Computed values

Compound	Space group	Functional	Result
Mg2VNi9	P4/mmm	r2SCAN meta-GGA	resistivity × MFP, worst axis 29.9 ×10⁻¹⁶ Ω m²; current spin polarization -3 %
Al₂MgLa₈	Immm	r2SCAN meta-GGA	resistivity × MFP, worst axis 23.8 ×10⁻¹⁶ Ω m²
Y₆SbAs₃P₂	C2/m	r2SCAN meta-GGA	resistivity × MFP, worst axis 110 ×10⁻¹⁶ Ω m²
CrCo5Al4	P4/mmm	r2SCAN meta-GGA	resistivity × MFP, worst axis 22.7 ×10⁻¹⁶ Ω m²; current spin polarization 4 %
Cu₂PtLa₈	C2/m	r2SCAN meta-GGA	resistivity × MFP, worst axis 36.2 ×10⁻¹⁶ Ω m²
Zn₃Cu₂Mg₄	C2/m	r2SCAN meta-GGA	resistivity × MFP, worst axis 16.3 ×10⁻¹⁶ Ω m²
CuZr₃C	Cmcm	r2SCAN meta-GGA	resistivity × MFP, worst axis 24.8 ×10⁻¹⁶ Ω m²
Ca3Zn2Sn	Cmmm	r2SCAN meta-GGA	resistivity × MFP, worst axis 14.4 ×10⁻¹⁶ Ω m²
AuAg₃Sr₂	Cm	r2SCAN meta-GGA	resistivity × MFP, worst axis 25.3 ×10⁻¹⁶ Ω m²
Cu₂SrSiP	I4mm	r2SCAN meta-GGA	resistivity × MFP, worst axis 20.5 ×10⁻¹⁶ Ω m²
AlZrSc₁₄	Amm2	r2SCAN meta-GGA	resistivity × MFP, worst axis 62.4 ×10⁻¹⁶ Ω m²; current spin polarization 18 %
Al₁₁RuLa	C2/m	r2SCAN meta-GGA	resistivity × MFP, worst axis 20.0 ×10⁻¹⁶ Ω m²
Ga₃Ca	P6₃/mmc	r2SCAN meta-GGA	resistivity × MFP, worst axis 15.0 ×10⁻¹⁶ Ω m²
Ni₂Zr₂Ge	P4/mbm	r2SCAN meta-GGA	resistivity × MFP, worst axis 29.1 ×10⁻¹⁶ Ω m²
Ta₂CrO₆	P4₂/mnm	r2SCAN+U	resistivity × MFP, worst axis 112 ×10⁻¹⁶ Ω m²; current spin polarization 100 %
Mg₅Sc₄	I4/mmm	r2SCAN meta-GGA	resistivity × MFP, worst axis 38.4 ×10⁻¹⁶ Ω m²
Mn₂CrV	P4/mmm	r2SCAN meta-GGA	resistivity × MFP, worst axis 13.9 ×10⁻¹⁶ Ω m²; current spin polarization 100 %
Ga₂MnTi	P4/mmm	r2SCAN meta-GGA	resistivity × MFP, worst axis 13.3 ×10⁻¹⁶ Ω m²; current spin polarization -5 %
Ti2VB2	P4/mbm	r2SCAN meta-GGA	resistivity × MFP, worst axis 30.3 ×10⁻¹⁶ Ω m²
ZrTi2InB	P4/mmm	r2SCAN meta-GGA	resistivity × MFP, worst axis 79.0 ×10⁻¹⁶ Ω m²
Sc5Mg4Pt4	I4/m	r2SCAN meta-GGA	resistivity × MFP, worst axis 24.0 ×10⁻¹⁶ Ω m²
W₄V₅Ti	P4/mmm	r2SCAN meta-GGA	resistivity × MFP, worst axis 16.8 ×10⁻¹⁶ Ω m²; current spin polarization 4 %
SnLa₄Sb₂	I4̄2d	r2SCAN+rVV10	resistivity × MFP, worst axis 31.2 ×10⁻¹⁶ Ω m²
BiAgCa₂	P4/mmm	r2SCAN+rVV10	resistivity × MFP, worst axis 50.7 ×10⁻¹⁶ Ω m²